DFT results

Crystal & Space group & Case & Method & Result \\
\hline
LaIr$_2$Al$_2$ & No. 129 & - & r²SCAN & N(E$_F$) with SOC 0.44 per eV per atom; cohesion energy calculated with SO coupling 5.71 eV per atom \\
hcp Fe & - & shear strain of +2.4% between the [11$\bar{2}$0] and [1$\bar{1}$00] directions & LDA & density of states within about 0.2 eV of the Fermi energy 1.120 states/eV per atom; average v$_F$ 3.849 10⁵ m/s; strain energy E$_s$ 3.662 meV/atom; shear stress component 5.505 GPa \\